* Sr₅Sn₂P₆ [No. 55], hole transport: HSE06+SOC Seebeck coefficient (1e+18 cm⁻³ doping, 900 K) 603 uV/K, Seebeck coefficient (1e+19 cm⁻³ doping, 900 K) 458 uV/K, Seebeck coefficient (1e+20 cm⁻³ doping, 900 K) 262 uV/K, Seebeck coefficient (1e+21 cm⁻³ doping, 900 K) 83 uV/K
* 2H-WS₂, Si substitutional on S: HSE06 ε(-/2-) − Ev 1.35 eV, Ec − ε(-/2-) 0.24 eV
* MgZn₂N₂ [No. 164], N vacancy: DD-RSH-CAM (remark: further charges may be stable) ε(+/0) − Ev 1.62 eV, Ec − ε(+/0) 0.00 eV
* Ag₂AuF₈ [No. 12]: r2SCAN free-carrier plasma energy without interband screening 2.09 eV, minimum principal-axis bare plasma energy ħω_p,min 0.91 eV, position of the lowest plasmon resonance 3.05 eV, photon-energy span of the clear window above the plasmon 2.12 eV, LSPR quality factor −ε′/ε″ (λ = 633 nm) 0.29, αs (opaque sample) 56 %